## hcp In
r²SCAN results
cohesive energy: 2.39 eV/atom
states at Fermi level: 0.44 per eV per atom
unenhanced Sommerfeld coefficient: 1.04 mJ/(mol K²)
density: 7.21 g/cm³
experiment: In (face-centred tetragonal, I4/mmm): density 7.3 g/cm³ (293.2 K); In (tetragonal, I4/mmm): cohesive energy 2.52 eV per atom, Sommerfeld coefficient 1.6 mJ/(mol K²)

## GaZnV6 (No. 38)
r²SCAN results
cohesive energy: 4.17 eV/atom
states at Fermi level: 0.78 per eV per atom
unenhanced Sommerfeld coefficient: 14.64 mJ/(mol K²)
density: 6.78 g/cm³

## ordered Ba0.5Ca0.5 (No. 51)
r²SCAN results
cohesive energy: 2.08 eV/atom
states at Fermi level: 0.73 per eV per atom
unenhanced Sommerfeld coefficient: 1.73 mJ/(mol K²)
density: 2.70 g/cm³

## GaIn6Mg (No. 123)
r²SCAN results
cohesive energy: 2.37 eV/atom
states at Fermi level: 0.34 per eV per atom
unenhanced Sommerfeld coefficient: 6.32 mJ/(mol K²)
density: 6.68 g/cm³

## Ga5In7 (No. 25)
r²SCAN results
cohesive energy: 2.50 eV/atom
states at Fermi level: 0.42 per eV per atom
unenhanced Sommerfeld coefficient: 11.9 mJ/(mol K²)
density: 6.97 g/cm³

## In7Mg (No. 225)
r²SCAN results
cohesive energy: 2.35 eV/atom
states at Fermi level: 0.40 per eV per atom
unenhanced Sommerfeld coefficient: 7.60 mJ/(mol K²)
density: 6.79 g/cm³

## Pu3Si2 (No. 14)
r²SCAN results
cohesive energy: 4.38 eV/atom
states at Fermi level: 1.07 per eV per atom
unenhanced Sommerfeld coefficient: 12.65 mJ/(mol K²)
density: 11.14 g/cm³
formation energy with spin-orbit coupling: -0.564 eV/atom
experiment: Pu3Si2 (tetragonal, P4/mbm): density 11.33 g/cm³

## GaIr4Sr2Si3 (No. 115)
r²SCAN results
cohesive energy: 5.74 eV/atom
states at Fermi level: 0.38 per eV per atom
unenhanced Sommerfeld coefficient: 8.9 mJ/(mol K²)
density: 10.23 g/cm³
formation energy with spin-orbit coupling: -0.827 eV/atom

## Ce3NaSe4 (No. 221)
r2SCAN+rVV10 results
cohesive energy: 5.16 eV/atom
states at Fermi level: 0.43 per eV per atom
unenhanced Sommerfeld coefficient: 8.08 mJ/(mol K²)
density: 5.86 g/cm³

## Bi3ZnTi5 (No. 193)
r²SCAN results
cohesive energy: 3.78 eV/atom
states at Fermi level: 0.49 per eV per atom
unenhanced Sommerfeld coefficient: 10.44 mJ/(mol K²)
density: 9.09 g/cm³
formation energy with spin-orbit coupling: -0.213 eV/atom

## Ru4V3Nb (No. 123)
r²SCAN results
cohesive energy: 6.02 eV/atom
states at Fermi level: 0.83 per eV per atom
unenhanced Sommerfeld coefficient: 15.68 mJ/(mol K²)
density: 9.62 g/cm³

## Tl2Hg5Te (No. 8)
r²SCAN results
cohesive energy: 1.19 eV/atom
states at Fermi level: 0.06 per eV per atom
unenhanced Sommerfeld coefficient: 1.20 mJ/(mol K²)
density: 10.43 g/cm³
formation energy with spin-orbit coupling: -0.066 eV/atom